{"formula": "CaMnS2O8", "sg": "C2/m", "xc": "r2SCAN0", "unit cell volume [Å³]": 306.7, "number of atoms in the cell": 24}
{"formula": "SnInNaF6", "sg": "P312", "xc": "LDA+U", "remark": "doubtful: it relaxed to a cell whose proportions differ from the given one's by over 8%", "unit cell volume [Å³]": 145.6, "number of formula units Z": 1}
{"formula": "D022 tantalum trialuminide", "xc": "GGA-PBE", "unit cell volume (Z = 2) [Å³]": 127.9}
{"formula": "strontium monoaluminate", "sg": "P21", "xc": "HSE", "unit cell volume [Å³]": 385.3, "number of atoms in the cell": 28}
{"formula": "Sn4CdZnO6", "sg": "Cm", "xc": "GGA-PBEsol", "unit cell volume [Å³]": 417.7, "number of atoms in the cell": 24}
{"formula": "LiInK2TeSe", "sg": "I212121", "xc": "PET-MAD-S 1.6 (machine-learned potential)", "unit cell volume [Å³]": 761.3, "number of formula units Z": 4}
{"formula": "WNbS4", "sg": "P-6m2", "xc": "PBE+D3(BJ)", "unit cell volume (6 atoms) [Å³]": 108.0}
{"formula": "Sr3GaAl3", "sg": "C2/m", "xc": "r²SCAN", "unit cell volume (Z = 4) [Å³]": 821.2, "volume per atom [Å³]": 29.33}
{"formula": "ZnPdCuMg", "sg": "F-43m", "xc": "GGA-PBEsol", "unit cell volume [Å³]": 224.9, "number of atoms in the cell": 16, "volume per atom [Å³]": 14.06}
{"formula": "AgSrBaSb", "sg": "F-43m", "xc": "GGA-PBEsol", "unit cell volume (Z = 4) [Å³]": 517.1}
{"formula": "monoclinic AlGaO3", "sg": "C2/m", "xc": "PET-OMat-S (machine-learned potential)", "unit cell volume [Å³]": 208.2, "number of atoms in the cell": 20}
{"formula": "naquite (iron monosilicide)", "xc": "r²SCAN", "unit cell volume (Z = 4) [Å³]": 87.68}
{"formula": "C8H10N14O4", "sg": "P-1", "xc": "r2SCAN+D4", "unit cell volume (36 atoms) [Å³]": 349.2}
{"formula": "SrSe2", "sg": "C2/c", "xc": "AM05", "unit cell volume (Z = 4) [Å³]": 343.9}
{"formula": "CoFeF4", "sg": "P21/c", "xc": "r2SCAN+U", "unit cell volume [Å³]": 143.3, "number of formula units Z": 2}
{"formula": "zinc-blende GaP", "sg": "F-43m", "xc": "HSE", "unit cell volume [Å³]": 163.4, "number of formula units Z": 4}
{"formula": "Co2FeTi", "sg": "P4/mmm", "xc": "r²SCAN", "unit cell volume [Å³]": 99.12, "number of atoms in the cell": 8}
{"formula": "Ga3In3NSb5", "sg": "Cm", "xc": "GGA-PBE", "unit cell volume (24 atoms) [Å³]": 698.8, "volume per atom [Å³]": 29.12}
{"formula": "Pd6ScTe", "sg": "P4/mmm", "xc": "r2SCAN+SOC", "unit cell volume (8 atoms) [Å³]": 129.5, "volume per atom [Å³]": 16.19}
{"formula": "CaFe2O4-type strontium yttrate", "xc": "r²SCAN", "unit cell volume [Å³]": 409.4, "number of atoms in the cell": 28}
{"formula": "Sc2CsAsS2", "sg": "P-3m1", "xc": "r²SCAN", "unit cell volume [Å³]": 145.0, "number of atoms in the cell": 6}
{"formula": "CuZnAl", "sg": "P21/m", "xc": "r²SCAN", "unit cell volume (6 atoms) [Å³]": 80.46, "volume per atom [Å³]": 13.41}
{"formula": "α-ZrSi", "sg": "Pnma", "xc": "GGA-PBEsol", "unit cell volume [Å³]": 138.2, "number of formula units Z": 4, "volume per atom [Å³]": 17.28}
{"formula": "Sn2KCl5", "sg": "I4/mcm", "xc": "r2SCAN+rVV10", "unit cell volume (Z = 4) [Å³]": 860.5}
{"formula": "Ti2Co8Zn3InGa2", "sg": "I4/mmm", "xc": "PET-OMat-S (machine-learned potential)", "unit cell volume (Z = 2) [Å³]": 400.2}
{"formula": "InNiCu2", "sg": "P4/nmm", "xc": "r²SCAN", "unit cell volume (Z = 2) [Å³]": 106.9, "volume per atom [Å³]": 13.37}
{"formula": "L12 Ir3Ta", "sg": "Pm-3m", "xc": "GGA-PBE", "unit cell volume [Å³]": 60.37, "number of atoms in the cell": 4}
{"formula": "Hg3CuTi4", "sg": "I4/mmm", "xc": "MACE-MPA-0 (machine-learned potential)", "unit cell volume [Å³]": 283.1, "number of atoms in the cell": 16}
{"formula": "BiAuAs", "sg": "P213", "xc": "DFT-LDA", "unit cell volume [Å³]": 275.5, "number of atoms in the cell": 12}
{"formula": "MnGe2SeTe2", "sg": "Immm", "xc": "GGA-PBEsol", "remark": "not the ground state", "unit cell volume (Z = 2) [Å³]": 282.0, "volume per atom [Å³]": 23.50}
{"formula": "CaGa2Sn", "sg": "P4/mmm", "xc": "r²SCAN", "unit cell volume [Å³]": 88.86, "number of formula units Z": 1, "volume per atom [Å³]": 22.22}
{"formula": "GaIrRuV", "sg": "F-43m", "xc": "MACE-MPA-0 (machine-learned potential)", "unit cell volume [Å³]": 219.7, "number of formula units Z": 4}